First-principles data

At the r²SCAN level, B2 ScZn (Pm-3m) shows an energy above the hull (EAH) of 0.0 meV/atom, an atomization energy per atom of 3.16 eV atom⁻¹, a density of states at the Fermi level of 0.75 per eV per atom, an unenhanced Sommerfeld coefficient γ of 3.52 mJ/(mol K²) and a D_calc of 4.96 g cm⁻³.

At the r²SCAN level, GaTi6Si (P-6m2) shows an energy above the hull (EAH) of 25 meV/atom, an atomization energy per atom of 4.87 eV atom⁻¹, a density of states at the Fermi level of 0.57 per eV per atom, an unenhanced Sommerfeld coefficient γ of 10.72 mJ/(mol K²) and a D_calc of 5.06 g cm⁻³.

At the r²SCAN level, Co3HfSi2 (C2/m) shows an energy above the hull (EAH) of 39 meV/atom, an atomization energy per atom of 5.55 eV atom⁻¹, a density of states at the Fermi level of 0.41 per eV per atom, an unenhanced Sommerfeld coefficient γ of 5.76 mJ/(mol K²), a D_calc of 9.02 g cm⁻³ and an E_form (SOC) of -0.567 eV atom⁻¹.

At the r²SCAN level, Al2Zn3Sr (P6/mmm) shows an energy above the hull (EAH) of 105 meV/atom, an atomization energy per atom of 2.42 eV atom⁻¹, a density of states at the Fermi level of 0.27 per eV per atom, an unenhanced Sommerfeld coefficient γ of 3.90 mJ/(mol K²) and a D_calc of 4.93 g cm⁻³.

At the r²SCAN level, ZnPt4Ca2Sb3 (P-4m2) shows an energy above the hull (EAH) of 77 meV/atom, an atomization energy per atom of 4.40 eV atom⁻¹, a density of states at the Fermi level of 0.42 per eV per atom, an unenhanced Sommerfeld coefficient γ of 9.8 mJ/(mol K²), a D_calc of 9.97 g cm⁻³ and an E_form (SOC) of -0.769 eV atom⁻¹.

In the lab, CdSiAs2 (I-42d) shows a standard entropy of 150.8 J/(mol K). At the self-consistent phonons (a learned potential corrected by r²SCAN, on DFT's structure as the potential relaxed it when warm) level, chalcopyrite cadmium silicon diarsenide (CdSiAs2) (temperature: 300) shows a vibrational contribution to the free energy at 300 K by SCPH with an interatomic potential corrected to the r2SCAN level of -18.3 meV/atom, a vibrational entropy at 300 K from SCPH with an r2SCAN-corrected machine-learning potential of 132.8 J/(mol K), a minimum T with no imaginary phonon modes (SCPH + r²SCAN-corrected MLIP) of 0.0 K and a σ^A (300 K, SCPH, r2SCAN-corrected MLIP, no zero-point motion) of 0.19.

According to r²SCAN, Ag3La (Cmcm) has an energy above the hull (EAH) of 7 meV/atom, an atomization energy per atom of 3.40 eV atom⁻¹, a density of states at the Fermi level of 0.49 per eV per atom, an unenhanced Sommerfeld coefficient γ of 4.60 mJ/(mol K²) and a D_calc of 8.50 g cm⁻³.

At the r²SCAN level, EuPdCuP2 (I-4m2) shows an energy above the hull (EAH) of 0.0 meV/atom, an atomization energy per atom of 4.25 eV atom⁻¹, a density of states at the Fermi level of 0.37 per eV per atom, an unenhanced Sommerfeld coefficient γ of 4.30 mJ/(mol K²) and a D_calc of 7.72 g cm⁻³.